First-principles data

compound; symmetry; method; calculated max. energy gap near E_F [eV]; calculated energy gap between occupied and unoccupied states [eV]
monoclinic BaH4O2I2; C2/c; GGA-PBEsol; 3.820; 3.820